First-principles data

## Ta3Nb2Rh in P4/mmm
AM05 results
conventional cell volume: 101.2 Å³
number of atoms in the cell: 6